DFT results

Crystal  Symmetry  Method  Remark  Result
BaAu₂GeS₂Se₂  P2₁2₁2, No. 18  DFT-HSE06  -  unit cell volume (Z = 2) 435.6 Å³
GaAl₂Sb₃  P3m1, No. 156  DFT (LDA)  -  unit-cell volume 169.2 Å³; number of atoms in the cell 6
Sr₂YS₃  Fddd, No. 70  r2SCAN+rVV10  -  unit-cell volume 2359 Å³; number of formula units Z 16
Na3Bi  Fm-3m  PET-MAD-S 1.6 (machine-learned potential)  -  unit cell volume 437.9 Å³; number of atoms in the cell 16
Sn₄S₂SeTe  R3m, No. 160  DFT-PBEsol  -  unit cell volume (hexagonal axes, 24 atoms) 624.8 Å³
R-Nb₂O₅  -  r2SCAN+rVV10  -  unit cell volume 195.0 Å³; number of formula units Z 2
YNbN₂  P6₃/mmc, No. 194  AM05  -  volume of the unit cell 95.05 Å³; number of atoms in the cell 8; volume per atom 11.88 Å³
Pt2PdSn6  P-3m1  DFT-PBEsol  -  cell volume (Z = 1) 201.1 Å³; volume per atom 22.35 Å³
MnO  Cmc21  DFT-HSE06  -  cell volume (Z = 4) 105.5 Å³
MgY2Ag  Ima2  DFT-PBEsol  -  unit cell volume 790.3 Å³; number of atoms in the cell 32; volume per atom 24.70 Å³
Ba₅La  Cm, No. 8  DFT-r2SCAN  -  volume of the conventional unit cell (Z = 2) 722.3 Å³; volume per atom 60.19 Å³
Ti₄In₂CO  P3̄m1, No. 164  DFT-PBEsol  -  conventional cell volume (8 atoms) 114.7 Å³
Mn₅Ru  Amm2, No. 38  vdW-DF2  -  conventional cell volume 143.6 Å³; number of formula units Z 2; volume per atom 11.97 Å³
FeSnSi₂  Cmcm, No. 63  DFT-r2SCAN  -  conventional cell volume (16 atoms) 236.7 Å³
CrB-type HfAl  Cmcm  DFT-PBEsol  -  unit cell volume 147.9 Å³; number of atoms in the cell 8; volume per atom 18.49 Å³
Sc₂GeSe₄  C2/m, No. 12  r2SCAN+rVV10  -  unit cell volume (14 atoms) 337.4 Å³
rhombohedral LiNbO₃  R3c, No. 161  optPBE-vdW  -  conventional cell volume (hexagonal axes, 30 atoms) 325.3 Å³
HfZrOsCo  F4̄3m, No. 216  r2SCAN+rVV10  -  unit cell volume (Z = 4) 267.9 Å³
HgH2F5  P1  r2SCAN+rVV10  -  volume of the conventional unit cell 93.36 Å³; number of formula units Z 1
CaPt₄Ag  F4̄3m, No. 216  PET-OMat-S (machine-learned potential)  -  unit cell volume 438.3 Å³; number of formula units Z 4
Mg₃Be₃Zn₂S₈  C2/m, No. 12  DFT-r2SCAN  -  volume of the conventional unit cell 548.0 Å³; number of atoms in the cell 32
Na₂CoF₆  P3̄1m, No. 162  r2SCAN+U  -  unit cell volume 108.5 Å³; number of formula units Z 1
AgPt2ScO4  Immm  DFT-PBEsol  -  volume of the unit cell (Z = 2) 191.4 Å³; volume per atom 11.96 Å³
Lu₂In₂S  R3̄m, No. 166  DFT-PBEsol  -  unit cell volume (hexagonal axes) 355.5 Å³; number of atoms in the cell 15
BAs2O4F  P1  DFT-PBE  -  conventional cell volume (Z = 1) 148.1 Å³; volume per atom 18.51 Å³
IrCr₂SbO₈  Cmmm, No. 65  DFT-r2SCAN  doubtful  unit cell volume (Z = 2) 252.3 Å³
SnS₂  Fd3̄m, No. 227  rVV10  -  volume of the unit cell 1168 Å³; number of formula units Z 16; volume per atom 24.33 Å³
V₂IrC  R3̄m, No. 166  DFT (LDA)  -  unit cell volume (hexagonal axes, Z = 3) 132.8 Å³
Sr₂SbSnAs  P2₁/m, No. 11  DFT-r2SCAN  -  unit-cell volume 346.7 Å³; number of atoms in the cell 10
TlMn₂OF₅  I222, No. 23  r2SCAN+U  -  unit cell volume (18 atoms) 260.1 Å³
L21 Ru₂FeSi  -  DFT-r2SCAN  -  unit cell volume (Z = 4) 202.6 Å³; volume per atom 12.66 Å³
Ti8Ge  I4/mmm  DFT-PBEsol  -  unit cell volume (Z = 2) 290.1 Å³